Simulation summary

Sc4SiCBi (Cmcm, No. 63)
functional: r2SCAN
principal component of the electric field gradient at the silicon site: -1.60 ×10²¹ V/m²
electric field gradient asymmetry η at the silicon nucleus: 0.04
principal component of the electric field gradient at the carbon site: 0.59 ×10²¹ V/m²
electric field gradient asymmetry η at the carbon nucleus: 0.07
principal component of the electric field gradient at the bismuth site: -14.6 ×10²¹ V/m²
electric field gradient asymmetry η at the bismuth nucleus: 0.28